DFT results

In₂TeS (R3̄m, no. 166) by PET-OMat-S (machine-learned potential) → volume of the conventional unit cell (hexagonal axes) 323.4 Å³, number of atoms in the cell 12
Zr5PtSb3 (P63/mcm) by r2SCAN → volume of the conventional unit cell 383.4 Å³, number of atoms in the cell 18
Hf3ZrN4 (Cmmm) by r2SCAN → volume of the conventional unit cell (16 atoms) 187.4 Å³, volume per atom 11.71 Å³
In2AsP (Imma) by PBEsol → volume of the conventional unit cell 683.9 Å³, number of atoms in the cell 32
CsAgZrS3 (Cmcm) by r²SCAN+rVV10 → volume of the conventional unit cell (24 atoms) 599.5 Å³, volume per atom 24.98 Å³
Fe₃Al₂Ge (R3̄m, no. 166) by PET-OMat-S (machine-learned potential) (remark: not the ground state) → volume of the conventional unit cell (hexagonal axes, 18 atoms) 235.9 Å³
YThN2 (R-3m) by r²SCAN+rVV10 → volume of the conventional unit cell (hexagonal axes) 190.9 Å³, number of formula units Z 3, volume per atom 15.91 Å³
TiCa₂GeO₆ (P4/m, no. 83) by HSE06 → volume of the conventional unit cell 107.3 Å³, number of atoms in the cell 10